Compound; Space group; System; Method; Mean lattice thermal conductivity at 300 K [W/(m K)]; Mean lattice thermal conductivity at 300 K with a single isotope of each element [W/(m K)]; experimental value
gahnite (zinc aluminate); -; -; PET-OMAD-S (machine-learned potential); 24.83; 25.53; thermal conductivity = 27.3 W/(m K) (ceramic, 97.0% dense, xenon flash)
zinc-blende BeSe; F-43m; at 12 GPa; PET-OMat-S (machine-learned potential); 139.6; 255.7; -